Simulation summary

compound	space group	functional	result
triclinic potassium barium niobium sulfide (KBa4Nb3S12)	P-1	r²SCAN+rVV10	unit cell volume (40 atoms) 1144 Å³
rhombohedral AgCu3Al3 intermetallic	R3m	r2SCAN meta-GGA	volume of the unit cell (hexagonal axes, 21 atoms) 293.4 Å³
Nb3Cu2Tl2	P4/mmm	r2SCAN meta-GGA	cell volume V (Z = 1) 134.7 Å³; volume per atom 19.24 Å³
hexagonal BaLiBi intermetallic	P63/mmc	DFT (PBEsol)	volume of the conventional unit cell 192.6 Å³; number of formula units Z 2; volume per atom 32.10 Å³
orthorhombic barium strontium aluminum silicide (BaSrAl2Si2)	Pmm2	r2SCAN meta-GGA	cell volume V 158.8 Å³; number of formula units Z 1
NiO2	Fd-3m	DFT (PBE)	cell volume V (Z = 16) 508.9 Å³
ZnGa2SnP4	I-42m	HSE06+D3	unit cell volume (16 atoms) 332.3 Å³
BaCaAsF	P4/nmm	DFT-LDA	volume of the conventional unit cell (8 atoms) 199.3 Å³
β-Nb2C	P-31m	r2SCAN meta-GGA	unit-cell volume 126.5 Å³; number of formula units Z 3; volume per atom 14.05 Å³
trigonal Rb2TeO3	P-3	r2SCAN meta-GGA	volume of the unit cell 275.0 Å³; number of formula units Z 2; volume per atom 22.92 Å³
orthorhombic In2BPAs2	Imm2	DFT (PBEsol)	volume of the unit cell (12 atoms) 260.9 Å³
tetragonal Pb4Ga4GeS12	P-421c	HSE06+D3	unit cell volume 945.4 Å³; number of formula units Z 2
IrGeP	Pmn21	WC	unit cell volume 94.78 Å³; number of formula units Z 2; volume per atom 15.80 Å³
HgZnO2	C2	DFT (PBEsol)	unit cell volume 115.0 Å³; number of atoms in the cell 8
monoclinic barium dysprosium iron oxide (BaDyFe4O7)	C2	r²SCAN+U	cell volume V (26 atoms) 357.8 Å³
trigonal Rh2IrPt intermetallic	P3m1	r2SCAN meta-GGA	volume of the conventional unit cell 114.0 Å³; number of atoms in the cell 8
cubic perovskite CaZrO3	-	r2SCAN meta-GGA	conventional cell volume (Z = 1) 69.50 Å³
tetragonal MgAg2SiTe4	I-42m	DFT (PBEsol)	volume of the conventional unit cell 487.1 Å³; number of atoms in the cell 16
trigonal SrYAu2Ga2 intermetallic	P-3m1	BLYP	unit cell volume (6 atoms) 148.0 Å³
hexagonal ordered Si0.5Sn0.5	P63mc	GFN1-xTB (tight binding)	volume of the conventional unit cell 110.0 Å³; number of atoms in the cell 4; volume per atom 27.50 Å³
CsMn(OH)4	P-1	r²SCAN+rVV10	volume of the unit cell 112.8 Å³; number of atoms in the cell 10; volume per atom 11.28 Å³
triclinic Ca4CrTiV2O12	P-1	r²SCAN+U	unit cell volume 216.4 Å³; number of formula units Z 1
tetragonal CrB	I41/amd	DFT (PBEsol)	unit cell volume (16 atoms) 130.1 Å³
triclinic Si3GeN4O2	P1	MACE-MPA-0 (machine-learned potential)	cell volume V 126.7 Å³; number of formula units Z 1
orthorhombic cesium lanthanum copper selenide (CsLa2CuSe4)	Cmcm	r²SCAN+rVV10	volume of the unit cell 960.3 Å³; number of formula units Z 4
orthorhombic scandium chromium nitride (ScCrN2)	Fmmm	r²SCAN+rVV10	cell volume 638.1 Å³; number of atoms in the cell 64
tetragonal lithium cadmium gallium sulfide (LiCd2GaS4)	I-42m	PET-OMat-S (machine-learned potential)	unit cell volume (Z = 2) 373.1 Å³; volume per atom 23.32 Å³
rhombohedral lanthanum scandium oxide (La3ScO6)	R3	DFT (PBE)	cell volume V (hexagonal axes, 30 atoms) 483.0 Å³; volume per atom 16.10 Å³
rhombohedral TaAl5 intermetallic	R-3c	PET-OMat-S (machine-learned potential)	cell volume (hexagonal axes, Z = 6) 590.1 Å³
monoclinic tantalum nitride (Ta32N3)	P2/m	r2SCAN meta-GGA	unit-cell volume 593.6 Å³; number of atoms in the cell 35
cubic NbMnPtAl intermetallic	F-43m	MACE-MPA-0 (machine-learned potential)	unit-cell volume (16 atoms) 237.2 Å³; volume per atom 14.83 Å³
monoclinic rubidium bismuth antimonide (Rb5Bi2Sb2)	C2/m	r²SCAN+rVV10	unit-cell volume 801.4 Å³; number of formula units Z 2